At the GGA-PBE level, the (110) face of Sc3In2N5 (space group I4/mmm, #139) (4.6 Å thick) shows an average nearest-neighbour interatomic distance of 2.186 angstrom, a vertical distance between the film's topmost and bottommost nuclei of 2.405 angstrom and a shortest nearest-neighbor distance of 2.104 angstrom.
According to GGA-PBEsol, TiRh2In (space group Fm-3m, #225) (lattice fixed to that of TiCu2In) has an average nearest-neighbour interatomic distance of 2.670 angstrom and a mean bond length between the Rh site and its 8 nearest neighbours of 2.670 angstrom.
According to GGA-PBEsol, the (110) face of Li2AgCd (space group F-43m, #216) (11.4 Å thick) has an average nearest-neighbour interatomic distance of 2.735 angstrom, a vertical distance between the film's topmost and bottommost nuclei of 9.193 angstrom and a shortest nearest-neighbor distance of 2.687 angstrom.
At the r²SCAN level, NbPt (space group P6_3/mmc, #194) (lattice fixed to that of NbCu) shows an average nearest-neighbour interatomic distance of 2.470 angstrom and a mean bond length between the Pt site and its 8 nearest neighbours of 2.532 angstrom.
At the GGA-PBEsol level, TaAl3 (space group Cmmm, #65) (lattice fixed to that of TaW3) shows an average nearest-neighbour interatomic distance of 2.734 angstrom and a mean bond length between the Al site and its 8 nearest neighbours of 2.759 angstrom.
At the GGA-PBE level, a sheet of Ge4H (with Cl for the outermost H) shows an average nearest-neighbour interatomic distance of 2.364 angstrom, a thickness excluding van der Waals radii of 15.12 angstrom and a minimum distance d_min from a substitution site to any atom in the rest of the slab of 2.177 angstrom.
According to GGA-PBE, the (100) face of D022-TiGa3 (5.7 Å thick) has an average nearest-neighbour interatomic distance of 2.717 angstrom, a vertical distance between the film's topmost and bottommost nuclei of 3.982 angstrom and a shortest nearest-neighbor distance of 2.658 angstrom.
At the GGA-PBEsol level, InAl2P2As (space group P3m1, #156) (lattice fixed to that of InGa2P2As) shows an average nearest-neighbour interatomic distance of 2.413 angstrom and a mean bond length between the Al site and its 4 nearest neighbours of 2.427 angstrom.